* perovskite YScO3: r2SCAN electron mass (along b) 1.8 m_e, electron mass (along a) 3.5 m_e, electron mass (along c) 5.0 m_e
* monoclinic HfVSe4 (C2/m): r2SCAN + SOC spin magnetisation 0.10 T
* monoclinic TaSe3 (P2_1/m): r2SCAN+D4 density 7.92 g/cm³, energy above competing phases 12 meV/atom, states at Fermi level 0.15 per eV per atom
* MgZn7O8 (P3m1), interstitial O, in the growth that favours it most: r2SCAN with HSE06 band edges (remark: further charges may be stable) formation energy with Fermi level in mid gap 2.91 eV
* Rh3IrAl4 (P4/mmm): MACE-MPA-0 (machine-learned potential) bulk modulus 216 GPa
* orthorhombic YAlO3 (Cmcm), T = 300 K: r2SCAN isochoric heat capacity 2.34 MJ/(m³ K), cubic forces at classical thermal displacements percent of harmonic 14
* Fe(TeO3)F (P21/c): r2SCAN+U rms displacement at 298 K (Fe, a) 0.088 Å, rms displacement at 298 K (Fe, b) 0.078 Å, rms displacement at 298 K (Fe, c) 0.073 Å, rms displacement at 298 K (Te, a) 0.078 Å, rms displacement at 298 K (Te, b) 0.086 Å, rms displacement at 298 K (Te, c) 0.070 Å
* trigonal CsNaNbF6 (P-31c): r2SCAN shifted to the HSE06 gap refractive index at 589 nm (across c) 1.43, refractive index at 589 nm (along c) 1.42
* trigonal As2Se (P-3m1): r2SCAN+rVV10 (remark: metallic, and in good metals electrons carry most of the heat) bulk over shear modulus 1.59, longitudinal sound speed 3.64 km/s, transverse sound speed 2.13 km/s, mean sound speed 2.36 km/s, Debye temperature 248 K, minimum lattice thermal conductivity 0.55 W/(m K)
* tetragonal NiRhCu2 (P4mm): r2SCAN elastic constant (C11) 293 GPa, elastic constant (C12) 123 GPa, elastic constant (C13) 175 GPa, elastic constant (C33) 218 GPa, elastic constant (C44) 124 GPa, elastic constant (C66) 73.8 GPa
* monoclinic double perovskite Sr2CaMoO6, missing molybdenum atom (v_Mo): r2SCAN with HSE06 band edges transition level above valence band (+4/+3) 0.56 eV, transition level below conduction band (+4/+3) 3.22 eV, transition level above valence band (+3/+2) 1.27 eV, transition level below conduction band (+3/+2) 2.51 eV, transition level above valence band (+2/0) 2.03 eV, transition level below conduction band (+2/0) 1.75 eV
* TiCrPt6 (P4/mmm): r2SCAN absorption of a small sphere in water (400 to 700 nm) 8.7 μm²/μm³, absorption of a small sphere in water (700 to 1350 nm) 3.1 μm²/μm³
* hexagonal HfPdGa (P-6m2): PBEsol lowest optical phonon at the zone centre (negative if imaginary) 95.61 cm⁻¹
* monoclinic La6Mg2Ag (C2/m): r2SCAN theoretical band gap 0.00 eV
* triclinic Li3Ni4FeO8 (P-1): r2SCAN+U electron mass (at 14° from b) 1.6 m_e, electron mass (at 21° from [10−1]) 2.5 m_e, electron mass (at 17° from the normal to the ab plane) 3.6 m_e
* monoclinic IrSbP (P2_1/c), interstitial hydrogen (H_i), at the chemical potential limit most favorable to the defect: r2SCAN with HSE06 band edges formation energy with Fermi level in mid gap 1.89 eV
* monoclinic C12H20CoN2O12 (C2/m), at 0.5 gigapascals: rVV10 net magnetic moment 0.06 μB/atom
* monoclinic Pd2MoO4 (C2/c): r2SCAN net magnetic moment 0.00 μB/atom
* tetragonal Sb2B3N5 (I-4m2): MACE-MPA-0 (machine-learned potential) lowest optical phonon at the zone centre (negative if imaginary) -70.44 cm⁻¹
* monoclinic GaAl2P3 (Cc): r2SCANh theoretical least direct gap 2.73 eV, theoretical band gap with spin-orbit coupling 2.36 eV, density 2.94 g/cm³, energy above competing phases 4 meV/atom
* monoclinic CsSb2F7 (C2/c): r2SCAN elastic constant (C11) 38.0 GPa, elastic constant (C12) 11.3 GPa, elastic constant (C13) 15.6 GPa, elastic constant (C22) 11.5 GPa, elastic constant (C23) 12.7 GPa, elastic constant (C33) 33.4 GPa
* monoclinic SrSb3 (C2/m): r2SCAN+rVV10 bulk modulus 34 GPa
* orthorhombic Pd2AgAu5 (Pbam): HSE06 theoretical band gap 0.00 eV
* monoclinic KNaPuCl6 (Cm): MACE-MPA-0 (machine-learned potential) formation energy -1.95 eV/atom